First-principles data

| compound | symmetry | system | functional | result |
|---|---|---|---|---|
| NbV2Al | P4/mmm | - | r²SCAN | average Bader volume of Nb 18.4 Å3; average Bader volume of V 14.0 Å3; average Bader volume of Al 15.7 Å3 |
| Pt<sub>12</sub>RhFe<sub>3</sub> | P4/mmm, #123 | - | r²SCAN | magnitude of the spin contribution to the iron magnetic moment in the presence of SOC 3.55 μ_B; magnitude of the spin contribution to the rhodium magnetic moment in the presence of SOC 0.29 μ_B; net spin moment with SOC 0.60 μB per formula unit |
| C<sub>4</sub>H<sub>5</sub>O<sub>4</sub>NS | P-1, #2 | - | r2SCAN+rVV10 | 44 component of the elastic stiffness tensor in Voigt notation 10.4 GPa; 55 component of the elastic stiffness tensor in Voigt notation 7.2 GPa; 66 component of the elastic stiffness tensor in Voigt notation 12.3 GPa; 14 component of the elastic stiffness tensor in Voigt notation 2.5 GPa; 15 component of the elastic stiffness tensor in Voigt notation 1.2 GPa; 16 component of the elastic stiffness tensor in Voigt notation 5.4 GPa |
| Ga5O3(BO3)3 | R-3c | temperature: 300 | Boltzmann equation in PET-MAD, on a structure that the potential relaxed and DFT didn't | average κ<sub>L</sub> at 300 K (MLIP, BTE) 4.71 W/m·K; lattice thermal conductivity (LTC) along the highest-LTC direction, MLFF-based BTE, 300 K 5.00 W/m·K; lattice thermal conductivity along the least conductive direction at 300 K (BTE, machine-learned potential) 4.14 W/m·K; max/min LTC anisotropy at 300 K (MLIP-BTE) 1.21; mean phonon thermal conductivity κ<sub>ph</sub> at 300 K for isotopically pure material (Boltzmann transport, machine-learned force field) 4.74 W/m·K; MLIP-BTE average phonon linewidth normalized by frequency at 300 K 2.15 % |